DFT results

When the B_Co + Co_B antisite pair in Co₃B (tricobalt boride) [Pnma, orthorhombic] (charge: 0) is calculated with DFT-r2SCAN (remark: ends as another defect, in which an exchanged atom lies far from the site that it was given), the energy to exchange two nearby atoms is 2.30 eV.

When 4H-AlN [P63mc] (temperature: 300, grain: 20) is calculated with Boltzmann equation in r²SCAN, the mean lattice thermal conductivity at 300 K by the Boltzmann equation in r2SCAN is 240.36 W/(m K), the lattice thermal conductivity in its worst direction at 300 K by the Boltzmann equation in r2SCAN is 207.30 W/(m K), the ratio of the best direction's lattice thermal conductivity to the worst's at 300 K by the Boltzmann equation in r2SCAN is 1.24, the mean width of the phonons, as a share of their frequency, at 300 K by the Boltzmann equation in r2SCAN is 0.18 %, the share of the lattice thermal conductivity that is tunnelling between modes at 300 K by the Boltzmann equation in r2SCAN is 0.10 % and the mean lattice thermal conductivity in r2SCAN at 300 K in grains of 20 nm is 31.5 W/(m K). As measured, AlN (2H, P63mc) has a thermal conductivity of 2.85 W/(cm K).

When MgPt(BO₃)₂ [R3̄, rhombohedral] (at T = 300 K) is calculated with DFT-r2SCAN, the lattice thermal conductivity is 27 W/(m K), the isotopically pure lattice thermal conductivity is 27 W/(m K), the lattice thermal conductivity in 100 nm grains is 14 W/(m K), the lattice thermal diffusivity is 9.9 mm²/s, the isochoric heat capacity is 2.69 MJ/(m³ K) and the heat capacity weighted anharmonic linewidth percent of frequency is 0.55.

When Ti₅TaIr₆ [Immm, orthorhombic] is calculated with DFT-r2SCAN, the interband ε2 (0.5 eV) is 42, the interband ε2 (0.75 eV) is 25, the interband ε2 (1 eV) is 34, the interband ε2 (1.25 eV) is 28, the interband ε2 (1.5 eV) is 28 and the interband ε2 (2 eV) is 32.

When Na₂In₂ZrS₆ [C2/m, monoclinic] is calculated with DFT-r2SCAN, the energy above hull is 29 meV/atom, the cohesive energy is 4.03 eV/atom and the density is 3.72 g/cm³.

We ran DFT-r2SCAN on CaAgF₅ [P1̄, triclinic] and found that its Neel temperature is 16 K, its mean field temperature is 34 K, its Curie Weiss temperature is -32 K, its magnon bandwidth is 9.0 meV, its fastest magnon speed is 7.9 km/s and its slowest magnon speed is 1.6 km/s.

We ran r²SCAN with HSE06 band edges on the oxygen vacancy (V(O)) in InGaO₃ [R3̄, rhombohedral] (Δμ at the growth limit of lowest defect ΔH_f) and found that its formation energy with Fermi level at valence band top (charge +2) is -4.17 eV and its formation energy with Fermi level at valence band top (charge 0) is 1.35 eV.

When CsPu3O9 [P-1] is calculated with r²SCAN+U, the mean Bader basin volume (Cs) is 36.4 Å³, the mean Bader basin volume (Pu) is 14.9 Å³ and the mean Bader basin volume (O) is 15.9 Å³.

We ran DFT-r2SCAN on BaCaPd₂As₂ [P3̄m1, trigonal] and found that its plasma frequency is 4.68 eV, its rms Fermi velocity is 5.55 ×10⁵ m/s, its resistivity times mean free path is 15.3 ×10⁻¹⁶ Ω m², its lowest plasma frequency is 1.75 eV, its highest plasma frequency is 5.59 eV and its resistivity times mean free path along best axis is 11.8 ×10⁻¹⁶ Ω m².

We ran r²SCAN with spin–orbit coupling on AgGaI₂Br₂ [P1, triclinic] and found that its valence spin splitting is 6 meV, its valence spin splitting coefficient α is 0.13 eV Å, its conduction spin splitting is 6 meV and its conduction spin splitting coefficient α is 0.25 eV Å.

We ran perturbation theory (r²SCAN) on Al₂SbP [I4̄2d, tetragonal] and found that its electronic permittivity, as AMSET was given it is 9.1.

We ran r²SCAN with HSE06's shift on a-Ge₀.₂₉Te₀.₃₁Se₀.₁₆S₀.₂₄ (remark: a learned potential made the glass; this method failed a lab check: Tauc gap, between like materials) and found that its theoretical Tauc gap is 0.893 eV.

When Na₅GeP₃ [P2₁/c, monoclinic] is calculated with DFT-r2SCAN, the rms displacement along one axis at 0 K (Na) is 0.075 Å, the rms displacement along one axis at 0 K (Ge) is 0.043 Å and the rms displacement along one axis at 0 K (P) is 0.056 Å.

We ran PET-OMat-S (machine-learned potential) on Ti₂HfBi [P4/mmm, tetragonal] and found that its lowest optical phonon at the zone centre (negative if imaginary) is 93.05 cm⁻¹.

We ran r²SCAN+U on LiInVCl₆ [P3̄1c, trigonal] and found that its energy above hull is 12 meV/atom and its density is 3.13 g/cm³.

We ran DFT-r2SCAN on a (100) slab of Zn₈TeSe₇ [F4̄3m, cubic] (top layer a half-occupied layer of Zn, then 4 Se, from the bulk band edges) and found that its surface electron affinity is 3.88 eV.

We ran DFT-r2SCAN on Ca₂Ni₄PtGe₃ [P4̄m2, tetragonal] and found that its unscreened plasma energy of free electrons is 4.66 eV, its least unscreened plasma energy over polarisations is 3.27 eV, its lowest plasmon is 14.35 eV, its plasmonic quality −ε1/ε2 at 633 nm is 0.55, its sunlight absorbed by an opaque piece is 37 % and its daylight through a 10 nm film is 34 %.

When NdRhGe2 [Cmcm] is calculated with DFT-r2SCAN, the elastic constant (C11) is 157 GPa, the elastic constant (C12) is 72.6 GPa, the elastic constant (C13) is 75.7 GPa, the elastic constant (C22) is 187 GPa, the elastic constant (C23) is 108 GPa and the elastic constant (C33) is 164 GPa.

When CsTlGa2Br8 [R-3] is calculated with r²SCAN+rVV10, the energy above hull is 11 meV/atom, the cohesive energy is 2.95 eV/atom, the density is 4.41 g/cm³ and the formation energy with spin-orbit coupling is -1.177 eV/atom.

We ran r²SCAN+rVV10 on ZnSnO2 [P42/m] and found that its bulk modulus is 71 GPa.

When Ca2NiTe4O10Cl2 [P-1] is calculated with r²SCAN+U, the other spins edge below the valence band top is 0.20 eV and the other spins edge above the conduction band bottom is 0.20 eV.

When Mg₅ZnO₆ [C2/m, monoclinic] is calculated with DFT-r2SCAN, the bulk modulus is 171 GPa.

When CsYCdSe₃ [Cmcm, orthorhombic] is calculated with revPBE, the energy of formation is -1.35 eV/atom.

We ran vdW-DF-cx on ZnSe (zinc selenide) and found that its TO phonon at Γ is 206 cm⁻¹. Measurements on it find a zone-centre TO phonon of 215 cm⁻¹ (infrared absorption maximum).

When CoRuP [Pnma] is calculated with DFT-r2SCAN, the volume is 11.6 Å³/atom.

When Na₂Mg₂RuH₈ [Pbam, orthorhombic] is calculated with r²SCAN shifted to the HSE06 gap, the refractive index at 589 nm (along a) is 1.87, the refractive index at 589 nm (along b) is 1.93 and the refractive index at 589 nm (along c) is 1.99.

When Cs₂Cr₂O₇ [P1̄, triclinic] is calculated with DFT-r2SCAN, the theoretical least direct gap is 3.02 eV.

We ran DFT-HSE06 on Zn₃TeSe₂ [Cc, monoclinic] and found that its electronic permittivity is 6.53, its refractive index is 2.55, its birefringence is 0.004, its reflectance below the gap is 0.191 and its electronic polarisability is 22.5 Å³ per formula unit.

When a (110) slab of CuGaTeS [I2₁2₁2₁, orthorhombic] (top layer CuGaS₂, then CuGaTe₂, from the bulk band edges) is calculated with DFT-HSE06, the surface ionization energy is 5.48 eV.

When Kr (krypton) [Im3̄m, cubic] is calculated with HSE06+BSE, the binding energy of the lowest direct exciton is 2.055 eV, the energy of the lowest bright exciton is 6.587 eV and the refractive index at 589 nm with excitons is 1.477. Experimentally, Kr (solid, Fm-3m) has an exciton binding energy of 1.5 eV (Frenkel exciton, gap minus lowest exciton energy) and a refractive index of 1.367 (at 589 nm, 67 K).

When K₂Sr(SeO₄)₂ [R3̄m, rhombohedral] is calculated with DFT-r2SCAN, the electron density of states mass is 0.55 m_e, the effective density of conduction states at 300 K is 1e+19 per cm³, the distance to the next conduction band is 0.86 eV, the hole mass is 5.2 m_e, the hole density of states mass is 6.1 m_e and the effective density of valence states at 300 K is 3.8e+20 per cm³.

When hole carriers in CaBi₆O₄(PO₄)₄ [P1̄, triclinic] is calculated with r²SCAN with spin–orbit coupling, the Seebeck coefficient at 900 K (doping 1e+18 per cm³) is 805 μV/K, the Seebeck coefficient at 900 K (doping 1e+19 per cm³) is 607 μV/K, the Seebeck coefficient at 900 K (doping 1e+20 per cm³) is 408 μV/K and the Seebeck coefficient at 900 K (doping 1e+21 per cm³) is 211 μV/K.